First-principles data

According to r2SCAN meta-GGA, SrNp2N4 (Cmcm, no. 63) has a cohesive energy of 5.63 eV per atom, a mass density of 9.52 g cm⁻³ and a formation energy with SOC of -1.416 eV per atom.

At the r2SCAN meta-GGA level, Ba6Sr (R-3m) shows a cohesive energy of 2.02 eV per atom and a mass density of 3.35 g cm⁻³.

According to r2SCAN meta-GGA, NiPt3 (P-6m2, no. 187) has a cohesive energy of 5.43 eV per atom and a mass density of 18.49 g cm⁻³.

At the r2SCAN meta-GGA level, Rb2KHg3F12 (C2/m, no. 12) shows a cohesive energy of 2.70 eV per atom, a mass density of 5.09 g cm⁻³ and a formation energy with SOC of -1.913 eV per atom.